DFT results

cesium rubidium lithium antimonide Cs₃Rb₂LiSb₂ [No. 166]
functional: SevenNet-0+D3(BJ) (machine-learned potential)
elastic stiffness c44: 3.37 GPa
polycrystalline Poisson's ratio ν (Hill average): 0.287
longitudinal wave velocity of the polycrystalline aggregate: 2.016 km/s
isotropic aggregate VS: 1.103 km/s
elastic-constant Debye temperature TD: 103.5 K

zirconium germanide Zr₂Ge [No. 70]
functional: DFT (r2SCAN)
compression modulus: 127 GPa

cobalt nickel oxide CoNiO₃ [No. 148]
functional: DFT (r2SCAN)
V/N: 8.7 Å^3/atom

Nb₂AsS₁₀ [No. 18]
functional: r2SCAN+rVV10
Nb 4d orbital occupancy per atom: 4.0
normalized first moment of the occupied Nb 4d projected density of states about the VBM: -3.15 eV
As 4s orbital occupancy per atom: 1.2
normalized first moment of the occupied As 4s projected density of states about the VBM: -12.88 eV
As 4p orbital occupancy per atom: 2.7
S 3p orbital occupancy per atom: 4.3